wurtzite GaN in P63mc, vacancy of N next to interstitial H by HSE06 (remark: the atom fills the vacancy) → binding energy E_b for E_F at the VBM (positive means attraction) -0.06 eV, binding energy E_b for E_F at midgap (positive means attraction) 0.80 eV
m-hafnium oxide, Cu-Sn pair (Cu(i)–Sn(Hf)) by r²SCAN → binding energy E_b for (Sn(Hf)-Cu(i))^+3 formed from Sn(Hf)^0 + Cu(i)^+3 (positive means attraction) 0.13 eV, binding energy E_b for (Sn(Hf)-Cu(i))^+2 formed from Sn(Hf)^0 + Cu(i)^+2 (positive means attraction) 0.07 eV, binding energy E_b for (Sn(Hf)-Cu(i))^+1 formed from Sn(Hf)^0 + Cu(i)^+1 (positive means attraction) 0.05 eV, binding energy E_b for (Sn(Hf)-Cu(i))^-1 formed from Sn(Hf)^-2 + Cu(i)^+1 (positive means attraction) 0.88 eV